DFT results

Sc6CS2 in P21/c; r2SCAN; energy above hull: 85 meV/atom; cohesive energy: 5.29 eV/atom; states at Fermi level: 0.78 per eV per atom; unenhanced Sommerfeld coefficient: 16.56 mJ/(mol K²); density: 3.41 g/cm³
Y$_{2}$RhGa$_{2}$ in C2/m, no. 12; r2SCAN; energy above hull: 18 meV/atom; cohesive energy: 4.73 eV/atom; states at Fermi level: 0.46 per eV per atom; unenhanced Sommerfeld coefficient: 5.40 mJ/(mol K²); density: 6.61 g/cm³